Calculated properties

Task: estimate the SevenNet-0 (machine-learned potential) result for Ag2InSn (P4/mmm) (remark: doubtful: it relaxed to a cell whose proportions differ from the given one's by over 8%).
Answer: elastic constant C11 57.50 GPa, elastic constant C12 52.75 GPa, elastic constant C13 51.79 GPa, elastic constant C33 70.98 GPa and elastic constant C44 2.51 GPa

Task: estimate the PET-OMat-S (machine-learned potential) result for BeAl2C2 (beryllium aluminum carbide) (#164) (remark: doubtful: the cell is unstable against strain in DFT).
Answer: elastic constant C11 316.0 GPa, elastic constant C12 160.1 GPa, elastic constant C13 77.70 GPa, elastic constant C33 202.7 GPa and elastic constant C44 40.86 GPa

Q: What does MACE-MPA-0 (machine-learned potential) give for NiS (nickel sulfide) (#194) (in the NiSe lattice)?
A: The elastic constant C11 is 24.92 GPa, the elastic constant C12 is 101.3 GPa, the elastic constant C13 is 38.19 GPa, the elastic constant C33 is 165.4 GPa and the elastic constant C44 is -2.90 GPa.

Q: What does MACE-MPA-0 (machine-learned potential) give for CdPbSeTe (#156)?
A: The elastic constant C11 is 36.39 GPa, the elastic constant C12 is 19.47 GPa, the elastic constant C13 is 19.58 GPa, the elastic constant C33 is 45.68 GPa and the elastic constant C44 is -0.07 GPa.